trigonal AlAs6In5 [P3m1] | PBEsol+D3(BJ) | volume of the unit cell (Z = 1) 323.3 Å³ | volume per atom 26.95 Å³
orthorhombic F8HfNa3 [Cmcm] | DFT (r2SCAN) | volume of the unit cell (48 atoms) 735.4 Å³ | volume per atom 15.32 Å³
monoclinic Cu3PtSn4 [P2/m] | DFT (PBE) | volume of the unit cell 158.3 Å³ | number of atoms in the cell 8
tetragonal B2CoLaNi [I-4m2] | hybrid DFT (HSE06) | volume of the unit cell 130.4 Å³ | number of atoms in the cell 10
monoclinic CrHfTa2W2 [C2/m] | PET-OMat-S (machine-learned potential) | volume of the unit cell 207.7 Å³ | number of atoms in the cell 12
orthorhombic AlAs3In2 [C222_1] | PET-OMat-S (machine-learned potential) | volume of the unit cell 657.0 Å³ | number of formula units Z 4 | volume per atom 27.38 Å³
orthorhombic In2O12W3 | r2SCAN+D3(BJ)-ATM | volume of the unit cell 1253 Å³ | number of formula units Z 4
tetragonal ordered Sr2PtCd3Al3.5Ga0.5 [I-42m] | hybrid DFT (HSE06) | volume of the unit cell (40 atoms) 924.6 Å³
cubic Ag2TcZn [Fm-3m] | DFT (r2SCAN) | volume of the unit cell (Z = 4) 260.0 Å³ | volume per atom 16.25 Å³
ClK | DFT (PBEsol) | volume of the unit cell 244.0 Å³ | number of atoms in the cell 8 | volume per atom 30.50 Å³
rhombohedral CuRhSr2 [R3m] | r2SCAN+rVV10 | volume of the unit cell (hexagonal axes, 12 atoms) 367.0 Å³ | volume per atom 30.58 Å³
monoclinic Al4As2PSb [Pm] | GFN1-xTB (tight binding) | volume of the unit cell 178.8 Å³ | number of formula units Z 1 | volume per atom 22.35 Å³
theta-Al2O3 [C2/m] | r2SCAN+rVV10 | volume of the unit cell 186.2 Å³ | number of atoms in the cell 20
tetragonal LaPt2Sn [P4/mmm] | DFT (r2SCAN) | volume of the unit cell 85.82 Å³ | number of formula units Z 1
D0a NbNi3 | DFT (r2SCAN) | volume of the unit cell (Z = 2) 96.32 Å³
orthorhombic As8Ba4O4TaTi7 [Pmmm] | DFT (r2SCAN) | volume of the unit cell 487.2 Å³ | number of atoms in the cell 24